DFT results

| crystal | space group | method | remark | result | experimental value |
|---|---|---|---|---|---|
| InMoO3 | R3c | r2SCAN meta-GGA | - | largest atomic magnetic moment 1.64 μB; net magnetization 0.00 T; FM stabilisation energy against the most favourable competing order -29 meV per magnetic atom | - |
| Ir2SiO6 | P-421m | r2SCAN meta-GGA | - | largest atomic magnetic moment 0.30 μB; net magnetization 0.00 T; magnitude of the spin polarization at the Fermi level 0.00 %; FM stabilisation energy against the most favourable competing order -13 meV per magnetic atom | - |
| D019 Co3Pt | No. 194 | r2SCAN meta-GGA | - | largest atomic magnetic moment 2.04 μB; net magnetization 1.47 T; magnitude of the spin polarization at the Fermi level 43 %; FM stabilisation energy against the most favourable competing order 98 meV per magnetic atom | saturation magnetisation 1.382 T (hexagonal) |
| neptunium titanium oxide (NpTi2O6) | No. 12 | r2SCAN+U | - | largest atomic magnetic moment 2.60 μB | - |
| Sr16Ge15VO48 | Fm-3m | r2SCANh | the magnetic order is undecided | largest atomic magnetic moment 0.80 μB; net magnetization 0.01 T | - |
| Th2S3-type Ti2O3 | Pnma | r2SCAN+U | - | largest atomic magnetic moment 0.52 μB; net magnetization 0.00 T | - |
| CoZr2O5 | Cmcm | r2SCAN+U | - | largest atomic magnetic moment 2.57 μB; net magnetization 0.00 T; FM stabilisation energy against the most favourable competing order -9 meV per magnetic atom | - |
| Ba5Cl2O9Ru2 | No. 194 | r2SCAN+rVV10 | - | largest atomic magnetic moment 1.41 μB; net magnetization 0.00 T; FM stabilisation energy against the most favourable competing order -27 meV per magnetic atom | - |
| FeSe (iron(II) selenide) | No. 119 | r2SCANh | the magnetic order is undecided | largest atomic magnetic moment 3.41 μB; net magnetization 0.00 T; FM stabilisation energy against the most favourable competing order -143 meV per magnetic atom | - |
| Ti-Nb-Mn-Al compound TiNbMn3Al | No. 186 | r2SCAN meta-GGA | - | largest atomic magnetic moment 2.76 μB; net magnetization 0.00 T; magnitude of the spin polarization at the Fermi level 0.00 % | - |
| Br2CoFLi | No. 72 | r2SCAN+U | - | largest atomic magnetic moment 2.57 μB; net magnetization 0.00 T; FM stabilisation energy against the most favourable competing order -48 meV per magnetic atom | - |
| Mo12Mn12C5 | F-43m | r2SCAN meta-GGA | - | largest atomic magnetic moment 3.24 μB; net magnetization 0.41 T; magnitude of the spin polarization at the Fermi level 5 % | - |